| compound | space group | theory | result |
|---|---|---|---|
| Cu2Ti2O5 | C2 | r2SCAN | volume of the conventional unit cell (36 atoms) 442.8 Å³ |
| Ac2Te2ClF | P4/nmm | r2SCAN+rVV10 | unit cell volume 337.4 Å³; number of atoms in the cell 12 |
| Sr3Ir2H12 | P-3m1 | r2SCAN | unit cell volume (Z = 1) 198.6 Å³ |
| 4Hc-tantalum(IV) selenide | - | PBE+D3(BJ) | cell volume (12 atoms) 252.6 Å³; volume per atom 21.05 Å³ |